Calculated properties

Ge1 Mn1 Se3 [R-3, no. 148] (600 K) was studied in r²SCAN+rVV10 (remark: metallic, and in good metals electrons carry most of the heat; the lattice part leaves out scattering by electrons, so may be too high), where its phonon thermal conductivity along the a axis equals 2.5 W/(m·K), its lattice thermal conductivity κ_l in the b direction equals 2.5 W/(m·K) and its lattice thermal conductivity along the c axis equals 0.56 W/(m·K).

Rb2PrCl5 [Pnma] (at 300 K) was studied in r²SCAN+rVV10, where its phonon thermal conductivity along the a axis equals 0.57 W/(m·K), its lattice thermal conductivity κ_l in the b direction equals 0.96 W/(m·K) and its lattice thermal conductivity along the c axis equals 0.61 W/(m·K).

Ba2 H10 Mg3 [C2/m, no. 12] (600 K) was studied in r²SCAN, where its phonon thermal conductivity along the a axis equals 2.1 W/(m·K), its lattice thermal conductivity κ_l in the b direction equals 2.8 W/(m·K) and its lattice thermal conductivity along the c axis equals 1.8 W/(m·K).

matlockite-type BaIF [P4/nmm] (at 300 K) was studied in r²SCAN+rVV10, where its phonon thermal conductivity along the a axis equals 2.6 W/(m·K), its lattice thermal conductivity κ_l in the b direction equals 2.6 W/(m·K) and its lattice thermal conductivity along the c axis equals 1.4 W/(m·K).

Within r²SCAN+U, 6H-A phase of Ba3NiSb2O9 (600 K) is found to have a phonon thermal conductivity of 1.4 W/(m·K), an isotopically pure lattice thermal conductivity of 1.4 W/(m·K), a κ_lat (grain size 100 nm) of 1.3 W/(m·K), a thermal diffusivity due to phonons of 0.50 mm²/s, a volumetric heat capacity at constant volume of 2.73 MJ/(m³ K) and a heat-capacity-weighted mean anharmonic linewidth relative to frequency (%) of 7.1.

Within r²SCAN, Cu1 Ga1 Hg2 S4 [I-4, no. 82] (300 K) is found to have a phonon thermal conductivity of 0.93 W/(m·K), an isotopically pure lattice thermal conductivity of 0.94 W/(m·K), a κ_lat (grain size 100 nm) of 0.66 W/(m·K), a thermal diffusivity due to phonons of 0.54 mm²/s, a volumetric heat capacity at constant volume of 1.74 MJ/(m³ K) and a heat-capacity-weighted mean anharmonic linewidth relative to frequency (%) of 3.7.

Ho3GaS6 [Cmc21] (at 600 K) was studied in r²SCAN, where its phonon thermal conductivity along the a axis equals 1.8 W/(m·K), its lattice thermal conductivity κ_l in the b direction equals 1.4 W/(m·K) and its lattice thermal conductivity along the c axis equals 1.9 W/(m·K).

Within r²SCAN, Ba1 Cu2 O3 [Cmmm, no. 65] (300 K) is found to have a phonon thermal conductivity along the a axis of 8.9 W/(m·K), a lattice thermal conductivity κ_l in the b direction of 7.4 W/(m·K) and a lattice thermal conductivity along the c axis of 3.5 W/(m·K).

C1 Ho2 N2 O2 [P-3m1, no. 164] (600 K) was studied in r²SCAN, where its phonon thermal conductivity equals 4.2 W/(m·K), its isotopically pure lattice thermal conductivity equals 4.2 W/(m·K), its κ_lat (grain size 100 nm) equals 3.5 W/(m·K), its thermal diffusivity due to phonons equals 1.6 mm²/s, its volumetric heat capacity at constant volume equals 2.67 MJ/(m³ K) and its heat-capacity-weighted mean anharmonic linewidth relative to frequency (%) equals 6.1.

Within r²SCAN, Mo1 O12 Y6 [R-3, no. 148] (300 K) is found to have a phonon thermal conductivity of 3.7 W/(m·K), an isotopically pure lattice thermal conductivity of 3.7 W/(m·K), a κ_lat (grain size 100 nm) of 2.7 W/(m·K), a thermal diffusivity due to phonons of 1.5 mm²/s, a volumetric heat capacity at constant volume of 2.43 MJ/(m³ K) and a heat-capacity-weighted mean anharmonic linewidth relative to frequency (%) of 2.9.

Ge2 P2 Sr1 [R-3m, no. 166] (300 K) was studied in r²SCAN+rVV10, where its phonon thermal conductivity along the a axis equals 7.2 W/(m·K), its lattice thermal conductivity κ_l in the b direction equals 7.2 W/(m·K) and its lattice thermal conductivity along the c axis equals 3.6 W/(m·K).

Within r²SCAN+U, La2MnTiO6 [P21/c] (at 300 K) is found to have a phonon thermal conductivity along the a axis of 3.7 W/(m·K), a lattice thermal conductivity κ_l in the b direction of 2.8 W/(m·K) and a lattice thermal conductivity along the c axis of 3.9 W/(m·K).

Within r²SCAN, Cu3 Mg2 O6 Sb1 [R-3c, no. 167] (600 K) is found to have a phonon thermal conductivity along the a axis of 5.9 W/(m·K), a lattice thermal conductivity κ_l in the b direction of 5.9 W/(m·K) and a lattice thermal conductivity along the c axis of 7.5 W/(m·K).

Within r²SCAN, Mg2 N4 Si1 Sn1 [I-42m, no. 121] (600 K) is found to have a phonon thermal conductivity along the a axis of 23 W/(m·K), a lattice thermal conductivity κ_l in the b direction of 23 W/(m·K) and a lattice thermal conductivity along the c axis of 18 W/(m·K).

Within r²SCAN, Ca1 Mg2 N4 W1 [Pmn2_1, no. 31] (600 K) is found to have a phonon thermal conductivity of 7.9 W/(m·K), an isotopically pure lattice thermal conductivity of 8.0 W/(m·K), a κ_lat (grain size 100 nm) of 5.0 W/(m·K), a thermal diffusivity due to phonons of 2.9 mm²/s, a volumetric heat capacity at constant volume of 2.69 MJ/(m³ K) and a heat-capacity-weighted mean anharmonic linewidth relative to frequency (%) of 2.3.

β-CaB4O7 (600 K) was studied in r²SCAN, where its phonon thermal conductivity along the a axis equals 3.9 W/(m·K), its lattice thermal conductivity κ_l in the b direction equals 5.9 W/(m·K) and its lattice thermal conductivity along the c axis equals 5.8 W/(m·K).

Sc3ZrO6 [P21/m] (at 600 K) was studied in r²SCAN (remark: metallic, and in good metals electrons carry most of the heat; the lattice part leaves out scattering by electrons, so may be too high), where its phonon thermal conductivity along the a axis equals 3.5 W/(m·K), its lattice thermal conductivity κ_l in the b direction equals 6.1 W/(m·K) and its lattice thermal conductivity along the c axis equals 4.3 W/(m·K).

Ba2 Fe3 O8 Y1 [P4/mmm, no. 123] (600 K) was studied in r²SCAN+U, where its phonon thermal conductivity equals 2.5 W/(m·K), its isotopically pure lattice thermal conductivity equals 2.5 W/(m·K), its κ_lat (grain size 100 nm) equals 2.1 W/(m·K), its thermal diffusivity due to phonons equals 0.83 mm²/s, its volumetric heat capacity at constant volume equals 3.01 MJ/(m³ K) and its heat-capacity-weighted mean anharmonic linewidth relative to frequency (%) equals 7.1.

F4 La2 Te1 [R-3m, no. 166] (300 K) was studied in r²SCAN, where its phonon thermal conductivity equals 2.8 W/(m·K), its isotopically pure lattice thermal conductivity equals 2.8 W/(m·K), its κ_lat (grain size 100 nm) equals 2.2 W/(m·K), its thermal diffusivity due to phonons equals 1.3 mm²/s, its volumetric heat capacity at constant volume equals 2.10 MJ/(m³ K) and its heat-capacity-weighted mean anharmonic linewidth relative to frequency (%) equals 3.4.

Within r²SCAN, Ag2 Cu1 O4 Pt1 [P2/m, no. 10] (300 K) is found to have a phonon thermal conductivity of 4.2 W/(m·K), an isotopically pure lattice thermal conductivity of 4.3 W/(m·K), a κ_lat (grain size 100 nm) of 3.8 W/(m·K), a thermal diffusivity due to phonons of 1.7 mm²/s, a volumetric heat capacity at constant volume of 2.51 MJ/(m³ K) and a heat-capacity-weighted mean anharmonic linewidth relative to frequency (%) of 5.3.

Within r²SCAN+U+rVV10, Br2 V1 [P-3m1, no. 164] (300 K) is found to have a phonon thermal conductivity along the a axis of 14 W/(m·K), a lattice thermal conductivity κ_l in the b direction of 14 W/(m·K) and a lattice thermal conductivity along the c axis of 1.3 W/(m·K).

Within r²SCAN, Li2BaMg(PO4)2 [P-3] (at 600 K) is found to have a phonon thermal conductivity along the a axis of 2.0 W/(m·K), a lattice thermal conductivity κ_l in the b direction of 2.0 W/(m·K) and a lattice thermal conductivity along the c axis of 1.4 W/(m·K).

Within r²SCAN, Al2 O6 Si1 Zn1 [C2/c, no. 15] (600 K) is found to have a phonon thermal conductivity of 2.7 W/(m·K), an isotopically pure lattice thermal conductivity of 2.7 W/(m·K), a κ_lat (grain size 100 nm) of 2.4 W/(m·K), a thermal diffusivity due to phonons of 1.1 mm²/s, a volumetric heat capacity at constant volume of 2.48 MJ/(m³ K) and a heat-capacity-weighted mean anharmonic linewidth relative to frequency (%) of 4.5.

Within r²SCAN+U, β-MnO2 (600 K) is found to have a phonon thermal conductivity of 26 W/(m·K), an isotopically pure lattice thermal conductivity of 26 W/(m·K), a κ_lat (grain size 100 nm) of 18 W/(m·K), a thermal diffusivity due to phonons of 6.4 mm²/s, a volumetric heat capacity at constant volume of 4.03 MJ/(m³ K) and a heat-capacity-weighted mean anharmonic linewidth relative to frequency (%) of 1.5.